Computed values

formula & symmetry & functional & ratio of absorption cross-section to particle volume for a small sphere suspended in water at wavelengths of 400 to 700 nm [μm²/μm³] & ratio of absorption cross-section to particle volume for a small sphere suspended in water at wavelengths of 700 to 1350 nm [μm²/μm³] \\
\hline
Mg4AgGa5 & P4/mmm & DFT (r2SCAN) & 8.9 & 1.7 \\
CaAu$_{11}$Sn & C2/m & DFT (r2SCAN) & 25 & 3.1 \\
Sc$_{2}$ZrGa$_{6}$ & P6/mmm & DFT (r2SCAN) & 11 & 5.2 \\
CaAg$_{8}$Al$_{4}$ & I4/mmm & DFT (r2SCAN) & 18 & 3.7 \\
PrAu₂Si₂ & I4/mmm, No. 139 & DFT (r2SCAN) & 13 & 6.1 \\
Ta$_{5}$Ru & P4/mmm & DFT (r2SCAN) & 13 & 4.2 \\
CaLaSn & I4/mmm & DFT (r2SCAN) & 18 & 4.5 \\
TbAuIn & P-62m & DFT (r2SCAN) & 15 & 3.8 \\
BaRh$_{2}$Zn$_{5}$ & Immm & DFT (r2SCAN) & 26 & 5.5 \\
KTh$_{2}$Se$_{6}$ & Immm & r2SCAN+rVV10 & 14 & 2.7 \\
Sc2RuAuC & P4/mmm & DFT (r2SCAN) & 22 & 6.8 \\
Sc$_{6}$Ru$_{5}$Pt & Immm & DFT (r2SCAN) & 15 & 9.3 \\
HfZr$_{2}$Sn$_{4}$Sb$_{2}$ & C2 & DFT (r2SCAN) & 11 & 3.8 \\
LaPt$_{2}$Zn$_{9}$ & I4$_{1}$/amd & DFT (r2SCAN) & 17 & 3.9 \\
Y2Zn16Al & R3m & DFT (r2SCAN) & 7.9 & 3.8 \\
Hf$_{4}$SbAs$_{2}$P & P-6m2 & DFT (r2SCAN) & 18 & 5.0 \\
SrPt$_{2}$Al$_{3}$ & C2/m & DFT (r2SCAN) & 31 & 3.7 \\
InGa$_{6}$Sn$_{2}$ & C2/m & DFT (r2SCAN) & 6.4 & 1.8 \\
Nb5Al3B & P63/mcm & DFT (r2SCAN) & 14 & 4.2 \\
Nb$_{2}$RuAu & I4/mmm & DFT (r2SCAN) & 11 & 3.7 \\
Ru5Ir & Cm & DFT (r2SCAN) & 5.4 & 3.1 \\
Zr$_{2}$AgAl$_{2}$ & P4/mbm & DFT (r2SCAN) & 15 & 4.5 \\
Sn$_{4}$As$_{3}$Se & Cmmm & r2SCAN+rVV10 & 8.2 & 5.2 \\
ScNiIrGa & I-4m2 & DFT (r2SCAN) & 17 & 4.2 \\